- hafnium titanium telluride (Hf₂TiTe₆) (space group R3̄, No. 148): rVV10 volume of the conventional unit cell (hexagonal axes, 27 atoms) 817.4 Å³
- platinum telluride (Pt₃Te₂) (space group R3̄m, No. 166): r2SCAN+D4 unit cell volume (hexagonal axes, 15 atoms) 329.4 Å³
- Rh-Pd compound Rh₃Pd (space group I4/mmm, No. 139): BLYP conventional cell volume 121.7 Å³, number of atoms in the cell 8, volume per atom 15.21 Å³
- scandium tin arsenide (ScSn₃As₄) (space group Pm3̄m, No. 221): WC volume of the unit cell (8 atoms) 182.2 Å³, volume per atom 22.77 Å³
- Mo-Sn-Pb compound Mo₂Sn₃Pb (space group Fmm2, No. 42): r²SCAN unit cell volume (Z = 4) 510.3 Å³
- lutetium tantalum oxide (Lu₆TaO₁₂) (space group R3̄, No. 148): HSE03 unit cell volume (hexagonal axes) 734.5 Å³, number of atoms in the cell 57
- Al2Ir (space group P4/mmm): LDA cell volume V (3 atoms) 49.35 Å³
- Dy-Nb-Al compound DyNb₂Al₄ (space group I4/mmm, No. 139): MACE-MPA-0 (machine-learned potential) volume of the conventional unit cell 260.7 Å³, number of formula units Z 2